* cubic Cd1 Mg1 Pt6 (Fm-3m, No. 225): PBE magnetic moment per formula unit 0.00 μB
* monoclinic Co2 H2 Ni13 O32 Zn15 (Cm, No. 8): r2SCAN+U total magnetic moment 0.00 μB per formula unit